Computed values

Co4AuSe8 (F-43m) was studied in DFT-r2SCAN, where its absorption cross section per unit volume of a small sphere in water from 400 to 700 nm equals 18 μm²/μm³ and its absorption cross section per unit volume of a small sphere in water from 700 to 1350 nm equals 8.2 μm²/μm³. Within DFT-r2SCAN, orthorhombic Ca-Ag-Au compound CaAgAu (Pnma, orthorhombic) is found to have an absorption cross section per unit volume of a small sphere in water from 400 to 700 nm of 30 μm²/μm³ and an absorption cross section per unit volume of a small sphere in water from 700 to 1350 nm of 6.1 μm²/μm³.